crystal	symmetry	method	result	lab value
trigonal Ba6NiAg intermetallic	P-31c, no. 163	DFT-r2SCAN	J_s 0.001 T; DOS spin polarization at E_F -3 %	-
tetragonal scandium tantalum cobalt boride (Sc2TaCo5B2)	P4/mbm, no. 127	DFT-r2SCAN	J_s 0.11 T; DOS spin polarization at E_F 39 %	-
tetragonal Fe3Al intermetallic	I4/mmm, no. 139	DFT-r2SCAN	J_s 1.78 T; DOS spin polarization at E_F -34 %	Fe3Al (phase not stated): saturation magnetisation = 1.4 T (13 wt% Al)
cubic barium bismuth magnesium oxide (Ba2BiMgO6)	Fm-3m, no. 225	DFT-r2SCAN	J_s 0.080 T; DOS spin polarization at E_F -100 %	-
monoclinic barium scandium neptunium oxide (Ba2ScNpO6)	C2/m, no. 12	DFT-r2SCAN	J_s 0.15 T	-
monoclinic manganese scandium chloride (MnScCl6)	C2, no. 5	r2SCAN+U+rVV10	J_s 0.24 T	-
monoclinic cesium lithium molybdenum fluoride (CsLiMoF6)	C2, no. 5	r2SCAN+U	J_s 0.14 T	-
orthorhombic sodium cerium sulfide (Na5CeS4)	Immm, no. 71	r2SCAN+rVV10	J_s 0.047 T	-
cubic ZrFe4Ni intermetallic	F-43m, no. 216	DFT-r2SCAN	J_s 1.40 T; DOS spin polarization at E_F -78 %	-
tetragonal barium rhodium tin antimonide (Ba2Rh4Sn3Sb)	P-4m2, no. 115	DFT-r2SCAN	J_s 0.012 T; DOS spin polarization at E_F 19 %	-
tetragonal nickel chromium protactinium oxide (NiCr2PaO8)	I-4m2, no. 119	r2SCAN+U	J_s 0.078 T	-
monoclinic barium nickel hafnium sulfide (BaNiHfS3)	P21/m, no. 11	DFT-r2SCAN	J_s 0.008 T; DOS spin polarization at E_F 1 %	-
rhombohedral KU(PO4)2	R-3, no. 148	r2SCAN+U	J_s 0.064 T	-
rhombohedral rubidium nickel neptunium oxide (Rb2NiNp3O12)	R-3m, no. 166	DFT-r2SCAN	J_s 0.11 T	-
monoclinic Ba6GeO2	C2/m, no. 12	r2SCAN+rVV10	J_s 0.001 T; DOS spin polarization at E_F 69 %	-
rhombohedral Ta2VSe2S4	R3m, no. 160	r2SCAN+rVV10	J_s 0.15 T; DOS spin polarization at E_F -47 %	-